{"compound": "PdTeBrCl", "space_group": "P1̄", "method": "r2SCAN+rVV10", "calculated bandgap in the monolayer limit [eV]": 1.36, "calculated minimum direct band gap of the monolayer [eV]": 1.38, "calculated SOC-included band gap E_g of the monolayer [eV]": 1.35}
{"compound": "In2Se3", "space_group": "C2/m", "method": "HSE06", "calculated bandgap in the monolayer limit [eV]": 1.73}
{"compound": "magnesium hexafluoroarsenate", "space_group": "P1̄", "method": "HSE06", "calculated bandgap in the monolayer limit [eV]": 7.93}
{"compound": "PaHCl₂", "space_group": "R3m", "method": "r2SCAN+rVV10", "calculated bandgap in the monolayer limit [eV]": 0.00, "calculated band gap of the insulating spin channel in the monolayer [eV]": 5.24}
{"compound": "LaSnOSe₂", "space_group": "P4/nmm", "method": "r2SCAN+rVV10", "calculated bandgap in the monolayer limit [eV]": 0.00}
{"compound": "LaI₂F", "space_group": "P6₃/mmc", "method": "HSE06", "calculated bandgap in the monolayer limit [eV]": 3.78}
{"compound": "TaWTeSe₃", "space_group": "Pm", "method": "r2SCAN+rVV10", "calculated bandgap in the monolayer limit [eV]": 0.28, "calculated minimum direct band gap of the monolayer [eV]": 0.38, "calculated SOC-included band gap E_g of the monolayer [eV]": 0.20}
{"compound": "aluminium monoselenide", "space_group": "C2/m", "method": "HSE06", "calculated bandgap in the monolayer limit [eV]": 2.35}
{"compound": "chromium disulfide", "space_group": "P6₃/mmc", "method": "HSE06", "calculated bandgap in the monolayer limit [eV]": 1.18}
{"compound": "NiSe2", "space_group": "P-3m1", "method": "HSE06", "calculated bandgap in the monolayer limit [eV]": 0.48}
{"compound": "C₂H₈CoMoN₂O₄", "space_group": "P2₁/c", "method": "HSE06", "calculated bandgap in the monolayer limit [eV]": 3.88}
{"compound": "zirconium disulphide", "space_group": "P3̄m1", "method": "HSE06", "calculated bandgap in the monolayer limit [eV]": 2.02}
{"compound": "magnesium chloride hydroxide", "space_group": "P6₃mc", "method": "r2SCAN+rVV10", "calculated bandgap in the monolayer limit [eV]": 2.73}